Computed values

We ran r2SCAN+U on NaCuPtO4 [C2/m, #12] and found that its energy above the convex hull is 24 meV/atom, its volumetric mass density is 6.77 g cm⁻³ and its formation energy with SOC is -1.000 eV/atom. We ran hybrid DFT (HSE06) on an arsenic–carbon defect pair (AsSi–CSi) in zincblende Si0.5Ge0.5 (chemically ordered alloy) (remark: C_Si(0) can rearrange into a lower defect) and found that its complex binding energy (neutral pair from neutral constituents, positive means attraction) is 0.05 eV. When LiSn(CO3)(PO4) [P21/m, #11] is calculated with DFT (r2SCAN), the V_zz(Li) is -0.18 ×10²¹ V/m², the EFG asymmetry parameter η at the Li site is 0.87, the magnitude of the Li quadrupole coupling constant is 0.174 MHz, the highest nuclear quadrupole resonance frequency of lithium is 0.097 MHz, the V_zz(Sn) is -8.15 ×10²¹ V/m² and the EFG asymmetry parameter η at the Sn site is 0.70. We ran HSE06+SOC on rocksalt ScAs [Fm-3m, #225] and found that its intrinsic carrier concentration at room temperature is 5.2e+20 cm^-3, its intrinsic carrier concentration at 600 K is 5.4e+20 cm^-3 and its intrinsic carrier concentration at 900 K is 5.6e+20 cm^-3.